Simulation summary

YIrGe [P-6m2] by DFT (PBE) -> magnetization M 0.0 μB/atom
Pb3Mg8Si [No. 221] by DFT-LDA -> enthalpy of formation -0.1 eV per atom